Formula, Space group, Theory, Remark, Effective mass of electrons [m₀]
rhombohedral RbIBr6, "R-3m, rhombohedral", LAK, doubtful: it relaxed to a cell whose proportions differ from the given one's by over 8%, 0.26
monoclinic ordered MgGeP0.5Sb0.5As, "C2, monoclinic", PBEsol, -, 0.09
Na2CuSiS4, I-4, r2SCAN, -, 2.50
RbSbTe2, R3m, OFR2, -, 0.16